Simulation summary

InCuY2 (#225) by WC (remark: without LO-TO splitting) -> highest optical phonon frequency at Γ 154 1/cm
ScCoTe (#216) by the RPA on a second structure type (on r2SCAN's orbitals) -> RPA total energy of the PbFCl-type polymorph relative to this structure 233 meV atom⁻¹, abs(ΔE_RPA) vs. the PbFCl-type phase 233 meV atom⁻¹